rigid-ion Morse (force field) predicts that ZnO [P42/mnm] has a cell volume V (Z = 4) of 97.17 Å³ and a volume per atom of 12.15 Å³.

PBE predicts that hexagonal BaVSe₃ [No. 194] has a cell volume V (10 atoms) of 254.4 Å³.

PBEsol gives rhombohedral BeMn₃O₆ [No. 146] a cell volume V (hexagonal axes, Z = 3) of 269.2 Å³.

r2SCAN+rVV10 predicts that orthorhombic K₂ZnO₂ [No. 72] has a cell volume V (Z = 4) of 327.8 Å³.

r2SCAN-L gives hexagonal NbNiAg [No. 194] a cell volume V of 90.52 Å³ and a number of formula units Z of 2.

r2SCAN gives cubic Hf₃PbB [No. 221] a cell volume V (Z = 1) of 97.30 Å³.

LDA gives MoP [P-6m2] a cell volume V of 27.82 Å³ and a number of formula units Z of 1.

PET-OMAD-S (machine-learned potential) predicts that Ba12AlZn2 [I4/m] has a cell volume V (30 atoms) of 1416 Å³.

PBEsol gives cubic CdO [No. 225] a cell volume V of 103.2 Å³, a number of atoms in the cell of 8 and a volume per atom of 12.90 Å³.

r2SCAN predicts that Ba2Mn3As4 [P21/m] has a cell volume V of 885.6 Å³ and a number of atoms in the cell of 36.

HSE06 predicts that LaAu4In [F-43m] has a cell volume V (24 atoms) of 509.3 Å³.

r2SCAN predicts that hexagonal Zr₃TeSe₃ [No. 176] has a cell volume V (14 atoms) of 381.1 Å³.

r2SCAN+D3(BJ)-ATM gives tetragonal K₂GeCl₆ [No. 87] a cell volume V (Z = 2) of 455.6 Å³.

r2SCAN gives rhombohedral CuZnSeS [No. 160] a cell volume V (hexagonal axes, Z = 3) of 237.7 Å³.

r2SCAN predicts that monoclinic LiRh(SO₄)₂ [No. 12] has a cell volume V (Z = 2) of 264.5 Å³.

PBEsol gives rhombohedral Al₆GaP₃As₄ [No. 160] a cell volume V (hexagonal axes, Z = 3) of 913.8 Å³.